Calculated properties

Q: What does r2SCAN+U+rVV10 give for WFeCl$_6$ (space group #3)?
A: The density is 4.15 g/cm³ and the decomposition energy (negative if stable) is 22 meV/atom.

Task: estimate the r2SCAN+rVV10 result for Ba$_2$P$_2$S$_6$ (space group #14).
Answer: density 3.44 g/cm³, decomposition energy (negative if stable) -64 meV/atom and cohesive energy E$_c$ 4.40 eV atom⁻¹

Q: What does r²SCAN give for TbMgNi4H4 (space group Pmn21)?
A: The volume per atom is 9.6 A^3/atom.

Task: estimate the GGA-PBEsol result for alpha-LiAlO2 (space group R-3m) (+1.6% biaxial strain in the (11-20) plane, other dimensions held).
Answer: average nearest-neighbor distance 1.975 Å, shortest bond length from O to its first coordination sphere 1.923 Å and longest O bond length in the first coordination shell 2.145 Å